Calculated properties

compound & symmetry & case & method & defect formation energy at the valence band maximum (q = +3) [eV] & defect formation energy at the valence band maximum (q = +2) [eV] & defect formation energy at the valence band maximum (q = +1) [eV] & defect formation energy at the valence band maximum (q = 0) [eV] \\
\hline
diamond cubic Si & Fd-3m & Au_i, at the chemical potential limit most favorable to the defect & r²SCAN with HSE06 band edges & 3.01 & 2.54 & 2.24 & 3.14 \\